| Compound | Space group | System | Functional | Remark | Result |
|---|---|---|---|---|---|
| ordered Rb0.5K0.5SnSb | No. 156 | - | r2SCAN with spin–orbit coupling | - | valence-band spin splitting 110 meV; spin-orbit-induced spin splitting in the conduction band 13 meV; k-linear conduction-band spin-splitting coefficient 0.75 eV Å |
| Ti4SbN2S(11-20) surface | No. 187 | 6.4 Å thick film | BLYP | doubtful: it includes the strain energy of another functional's geometry | surface energy σ 1.1 J/m^2 |
| Cd2Zn3S4Te | R3m | - | PBEsol | without LO-TO splitting | top zone-centre optical mode 328 1/cm |
| C2H2K2N8O5 | Pnna | - | r2SCAN+rVV10 | - | E above hull 593 meV atom⁻¹; cohesive energy of the solid 4.28 eV/atom; calculated density 2.19 g/cm3 |
| ordered ZrSiSe0.5S0.5 | No. 99 | - | r2SCAN | - | S NQCC (absolute value) 4.53 MHz; maximum sulfur nuclear quadrupole resonance (NQR) frequency 2.26 MHz |
| 3C-Ag(100)/anti-K2NiF4-type Ca4P2O(001) junction | - | - | r2SCAN+rVV10 | this method failed a lab check: work of separation | work of separation W_sep 1.03 J/m^2 |
| CuNdSrSe2S | No. 63 | - | r2SCAN | - | distance between the nearest copper and sulfur atoms 2.44 angstrom; distance between the nearest copper and selenium atoms 2.46 angstrom; distance between the nearest neodymium and sulfur atoms 2.84 angstrom; distance between the nearest strontium and sulfur atoms 3.03 angstrom |
| orthorhombic CrB(010)/cubic TiN(100) junction | - | - | r2SCAN+rVV10 | - | work of separation W_sep 5.64 J/m^2; minimum atom–atom distance between film and substrate 1.95 angstrom; contact potential 1.25 eV |